{"formula": "V₅MoRu₄", "sg": "P4/mmm", "xc": "MACE-MPA-0 (machine-learned potential)", "conventional cell volume [Å³]": 138.3, "number of atoms in the cell": 10}
{"formula": "Y₂CoAgBi₂", "sg": "R3m", "xc": "MACE-MPA-0 (machine-learned potential)", "cell volume (hexagonal axes, 18 atoms) [Å³]": 445.6, "volume per atom [Å³]": 24.75}
{"formula": "Zn₂GeSiAs₄", "sg": "I4̄", "xc": "r²SCAN", "conventional cell volume [Å³]": 351.8, "number of formula units Z": 2}
{"formula": "YHg", "sg": "Pm3̄m", "xc": "rSCAN", "unit cell volume (Z = 1) [Å³]": 51.00, "volume per atom [Å³]": 25.50}
{"formula": "PdPtGeSi", "sg": "Pm", "xc": "MACE-MPA-0 (machine-learned potential)", "unit cell volume [Å³]": 252.6, "number of formula units Z": 4}
{"formula": "Ti2WMoC4", "sg": "R3m", "xc": "r²SCAN", "unit-cell volume (hexagonal axes) [Å³]": 245.4, "number of atoms in the cell": 24, "volume per atom [Å³]": 10.22}
{"formula": "Pd₂Pt₆In", "sg": "Imm2", "xc": "SevenNet-0 (machine-learned potential)", "volume of the unit cell [Å³]": 290.6, "number of formula units Z": 2}
{"formula": "LaScO₂Te", "sg": "Cmcm", "xc": "r²SCAN", "cell volume (20 atoms) [Å³]": 394.6}